First-principles data

r²SCAN+rVV10 predicts that amorphous Ge5S48Te47 (remark: a learned potential made the glass) has a harmonic heat capacity (500 K) of 0.308 J/(g K) and a harmonic heat capacity (600 K) of 0.310 J/(g K).